Computed values

r²SCAN+U run on Rb3MoF6 (P21/c) finished: electron mass (at 16° from the normal to the bc plane) = 0.52 m_e, electron mass (across that direction) = 0.53 m_e
r²SCAN+rVV10 run on C9H6FNO2 (P21/c, monoclinic) finished: electron mass (at 23° from [101]) = 8.8 m_e, electron mass (at 31° from a) = 10 m_e, electron mass (along b) = 29 m_e
r2SCAN run on Ga3Rb2CsF12 (R-3m, rhombohedral) finished: electron mass (in the ab plane) = 0.53 m_e, electron mass (along c) = 0.61 m_e
r²SCAN+rVV10 run on TiTlCsSe3 (C2/m, monoclinic) finished: electron mass (along b) = 2.3 m_e, electron mass (at 16° from a) = 16 m_e, electron mass (at 16° from the normal to the ab plane) = 42 m_e